Computed values

VRu2Pt (P4/mmm) | r²SCAN | E_hull: 18 meV per atom | E_coh: 6.06 eV atom⁻¹ | DOS at EF: 0.78 per eV per atom | band value of the electronic specific heat coefficient: 7.40 mJ/(mol K²) | density: 13.54 g cm⁻³ | ΔEf with SOC: -0.323 eV atom⁻¹
TaFe4Ir (F-43m) | r²SCAN | E_hull: 63 meV per atom | E_coh: 5.78 eV atom⁻¹ | DOS at EF: 1.06 per eV per atom | band value of the electronic specific heat coefficient: 15.00 mJ/(mol K²) | density: 12.8 g cm⁻³ | ΔEf with SOC: -0.161 eV atom⁻¹
Y3As2 (Pnma) | r²SCAN+rVV10 | E_hull: 52 meV per atom | E_coh: 5.24 eV atom⁻¹ | DOS at EF: 0.44 per eV per atom | band value of the electronic specific heat coefficient: 5.20 mJ/(mol K²) | density: 5.56 g cm⁻³
CaAg4Sb2 (R-3m) | r²SCAN | E_hull: 22 meV per atom | E_coh: 2.99 eV atom⁻¹ | DOS at EF: 0.13 per eV per atom | band value of the electronic specific heat coefficient: 2.17 mJ/(mol K²) | density: 7.58 g cm⁻³ | ΔEf with SOC: -0.323 eV atom⁻¹
Ca2Mg3In2 (C2/m) | r²SCAN | E_hull: 62 meV per atom | E_coh: 2.31 eV atom⁻¹ | DOS at EF: 0.39 per eV per atom | band value of the electronic specific heat coefficient: 6.51 mJ/(mol K²) | density: 3.28 g cm⁻³
Zr4TiTe8 (C2/m) | r²SCAN+rVV10 | E_hull: 0.0 meV per atom | E_coh: 4.81 eV atom⁻¹ | DOS at EF: 0.42 per eV per atom | band value of the electronic specific heat coefficient: 13.0 mJ/(mol K²) | density: 6.48 g cm⁻³ | ΔEf with SOC: -1.045 eV atom⁻¹
Ca3ZnSn2 (Pnma) | r²SCAN | E_hull: 33 meV per atom | E_coh: 3.02 eV atom⁻¹ | DOS at EF: 0.40 per eV per atom | band value of the electronic specific heat coefficient: 5.64 mJ/(mol K²) | density: 4.03 g cm⁻³ | ΔEf with SOC: -0.647 eV atom⁻¹
Ca2AlGe3 (Pnma) | r²SCAN | E_hull: 21 meV per atom | E_coh: 3.80 eV atom⁻¹ | DOS at EF: 0.18 per eV per atom | band value of the electronic specific heat coefficient: 2.58 mJ/(mol K²) | density: 3.94 g cm⁻³
ZrNb2Ru5B2 (Cmmm) | r²SCAN | E_hull: 0.0 meV per atom | E_coh: 6.85 eV atom⁻¹ | DOS at EF: 0.24 per eV per atom | band value of the electronic specific heat coefficient: 5.6 mJ/(mol K²) | density: 9.86 g cm⁻³
Ca8Al2Bi (Immm) | r²SCAN | E_hull: 112 meV per atom | E_coh: 2.64 eV atom⁻¹ | DOS at EF: 0.53 per eV per atom | band value of the electronic specific heat coefficient: 13.6 mJ/(mol K²) | density: 2.74 g cm⁻³ | ΔEf with SOC: -0.256 eV atom⁻¹
Hf4IrPd3 (Pm) | r²SCAN | E_hull: 1 meV per atom | E_coh: 6.40 eV atom⁻¹ | DOS at EF: 0.69 per eV per atom | band value of the electronic specific heat coefficient: 12.96 mJ/(mol K²) | density: 13.84 g cm⁻³ | ΔEf with SOC: -0.791 eV atom⁻¹
YZrRu4 (F-43m) | r²SCAN | E_hull: 82 meV per atom | E_coh: 6.15 eV atom⁻¹ | DOS at EF: 0.55 per eV per atom | band value of the electronic specific heat coefficient: 7.74 mJ/(mol K²) | density: 9.54 g cm⁻³
HfTi2Rh3 (P4/mmm) | r²SCAN | E_hull: 41 meV per atom | E_coh: 6.17 eV atom⁻¹ | DOS at EF: 0.74 per eV per atom | band value of the electronic specific heat coefficient: 10.44 mJ/(mol K²) | density: 10.4 g cm⁻³ | ΔEf with SOC: -0.824 eV atom⁻¹
Ti4V2In5 (P2/m) | r²SCAN | E_hull: 71 meV per atom | E_coh: 3.78 eV atom⁻¹ | DOS at EF: 0.35 per eV per atom | band value of the electronic specific heat coefficient: 9.0 mJ/(mol K²) | density: 6.95 g cm⁻³
CoSbTe3 (Pnma) | r²SCAN+rVV10 | E_hull: 67 meV per atom | E_coh: 3.16 eV atom⁻¹ | DOS at EF: 0.03 per eV per atom | band value of the electronic specific heat coefficient: 0.40 mJ/(mol K²) | density: 7.13 g cm⁻³ | ΔEf with SOC: -0.093 eV atom⁻¹
Mg2AuZn (P4/mmm) | r²SCAN | E_hull: 57 meV per atom | E_coh: 2.43 eV atom⁻¹ | DOS at EF: 0.29 per eV per atom | band value of the electronic specific heat coefficient: 2.72 mJ/(mol K²) | density: 7.41 g cm⁻³ | ΔEf with SOC: -0.358 eV atom⁻¹
BaAlF6 (R-3m) | r²SCAN | E_hull: 81 meV per atom | E_coh: 4.85 eV atom⁻¹ | DOS at EF: 0.45 per eV per atom | band value of the electronic specific heat coefficient: 8.56 mJ/(mol K²) | density: 4.27 g cm⁻³
MgGa4 (Imma) | r²SCAN | E_hull: 97 meV per atom | E_coh: 2.61 eV atom⁻¹ | DOS at EF: 0.37 per eV per atom | band value of the electronic specific heat coefficient: 4.30 mJ/(mol K²) | density: 5.59 g cm⁻³
Ba2AuZn3Ga4 (P-4m2) | r²SCAN | E_hull: 61 meV per atom | E_coh: 2.75 eV atom⁻¹ | DOS at EF: 0.47 per eV per atom | band value of the electronic specific heat coefficient: 11.1 mJ/(mol K²) | density: 7.08 g cm⁻³ | ΔEf with SOC: -0.427 eV atom⁻¹
BaAg2In6 (P4/mmm) | r²SCAN | E_hull: 116 meV per atom | E_coh: 2.66 eV atom⁻¹ | DOS at EF: 0.33 per eV per atom | band value of the electronic specific heat coefficient: 7.02 mJ/(mol K²) | density: 7.23 g cm⁻³
Y2NiPt3Al2 (P3m1) | r²SCAN | E_hull: 58 meV per atom | E_coh: 5.73 eV atom⁻¹ | DOS at EF: 0.52 per eV per atom | band value of the electronic specific heat coefficient: 9.76 mJ/(mol K²) | density: 10.01 g cm⁻³ | ΔEf with SOC: -1.071 eV atom⁻¹
RhIr8 (I4/mmm) | r²SCAN | E_hull: 0.0 meV per atom | E_coh: 6.95 eV atom⁻¹ | DOS at EF: 0.85 per eV per atom | band value of the electronic specific heat coefficient: 18.09 mJ/(mol K²) | density: 21.4 g cm⁻³ | ΔEf with SOC: -0.018 eV atom⁻¹
TaTe3 (Cmcm) | r²SCAN+rVV10 | E_hull: 15 meV per atom | E_coh: 4.29 eV atom⁻¹ | DOS at EF: 0.43 per eV per atom | band value of the electronic specific heat coefficient: 4.08 mJ/(mol K²) | density: 8.71 g cm⁻³ | ΔEf with SOC: -0.331 eV atom⁻¹
Ca2SnP (Cmcm) | r²SCAN+rVV10 | E_hull: 110 meV per atom | E_coh: 3.81 eV atom⁻¹ | DOS at EF: 0.23 per eV per atom | band value of the electronic specific heat coefficient: 2.12 mJ/(mol K²) | density: 3.40 g cm⁻³ | ΔEf with SOC: -0.951 eV atom⁻¹
SrZn6Ga4 (P-6m2) | r²SCAN | E_hull: 97 meV per atom | E_coh: 2.15 eV atom⁻¹ | DOS at EF: 0.22 per eV per atom | band value of the electronic specific heat coefficient: 5.7 mJ/(mol K²) | density: 6.50 g cm⁻³
La2Pd3ZnSb4 (P-4m2) | r²SCAN | E_hull: 69 meV per atom | E_coh: 4.03 eV atom⁻¹ | DOS at EF: 0.27 per eV per atom | band value of the electronic specific heat coefficient: 6.3 mJ/(mol K²) | density: 8.26 g cm⁻³ | ΔEf with SOC: -0.842 eV atom⁻¹
La2InSn (Amm2) | r²SCAN | E_hull: 9 meV per atom | E_coh: 4.20 eV atom⁻¹ | DOS at EF: 0.52 per eV per atom | band value of the electronic specific heat coefficient: 4.92 mJ/(mol K²) | density: 6.49 g cm⁻³ | ΔEf with SOC: -0.823 eV atom⁻¹
CaBiRh2O6 (R3) | r²SCAN | E_hull: 57 meV per atom | E_coh: 4.71 eV atom⁻¹ | DOS at EF: 0.42 per eV per atom | band value of the electronic specific heat coefficient: 10.0 mJ/(mol K²) | density: 7.69 g cm⁻³ | ΔEf with SOC: -1.434 eV atom⁻¹
BaIrAs2 (Cmcm) | r²SCAN | E_hull: 46 meV per atom | E_coh: 4.57 eV atom⁻¹ | DOS at EF: 0.35 per eV per atom | band value of the electronic specific heat coefficient: 3.28 mJ/(mol K²) | density: 8.66 g cm⁻³ | ΔEf with SOC: -0.834 eV atom⁻¹
Ni5GaB (P4/mmm) | r²SCAN | E_hull: 69 meV per atom | E_coh: 4.85 eV atom⁻¹ | DOS at EF: 0.67 per eV per atom | band value of the electronic specific heat coefficient: 10.99 mJ/(mol K²) | density: 8.59 g cm⁻³
Zr3Ni2 (Immm) | r²SCAN | E_hull: 88 meV per atom | E_coh: 5.55 eV atom⁻¹ | DOS at EF: 0.86 per eV per atom | band value of the electronic specific heat coefficient: 10.15 mJ/(mol K²) | density: 7.15 g cm⁻³
Th2Ag (I4/mcm) | r²SCAN | E_hull: 16 meV per atom | E_coh: 4.98 eV atom⁻¹ | DOS at EF: 1.24 per eV per atom | band value of the electronic specific heat coefficient: 8.79 mJ/(mol K²) | density: 11.3 g cm⁻³ | ΔEf with SOC: -0.069 eV atom⁻¹